Computed values

HSE06 run on ZnSiPSb [I212121] finished: density ρ = 4.433 g/cm3, average nearest-neighbor distance ⟨dNN⟩ = 2.397 angstrom, a = 5.673 angstrom, lattice constant b = 5.785 angstrom, cell parameter along the c axis = 11.24 angstrom, average distance from the Sb site to its 4 nearest neighbors = 2.569 angstrom
r2SCAN run on CaSnAs2O8 [No. 12] finished: formation enthalpy = -1.88 eV/atom
r2SCAN run on Fr2KC2O6 [No. 12] finished: formation enthalpy = -1.70 eV/atom
r2SCAN run on AgMn4Ti5 [No. 123] finished: magnetic Curie temperature = 622 K, magnetic ordering temperature in the mean-field approximation = 982 K, paramagnetic Curie temperature θp = 970 K
r2SCAN run on FeY [No. 63] finished: intraband plasma frequency = 2.33 eV, root-mean-square Fermi velocity = 2.46 ×10⁵ m/s, bulk resistivity × electron mean free path = 23.7 ×10⁻¹⁶ Ω m², smallest principal plasma frequency = 1.96 eV, ħω_p (max) = 2.87 eV, best-axis ρλ = 15.5 ×10⁻¹⁶ Ω m²
HSE06 run on Zn2Ag10Ba [No. 2], point defect V_Zn^×, pure-element reservoirs, 26-atom supercell (remark: doubtful: it includes the strain energy of another functional's geometry) finished: formation energy E_f = 0.94 eV
optPBE-vdW run on AlRh2Mo [No. 139] finished: electronic density of states near the Fermi level (within about 0.2 eV) = 0.927 states/eV per atom, mean Fermi speed = 2.638 10⁵ m/s, spin polarisation near the Fermi level = -2.86 %, largest local spin magnetic moment μ_spin = 0.111 μ_B, Drude plasma energy ħω_p averaged over directions = 4.399 eV, in-plane Drude plasma frequency = 4.648 eV
r2SCAN run on Cu9IrAg2Ni3 [No. 8] finished: net spin moment = 0.14 μ_B/atom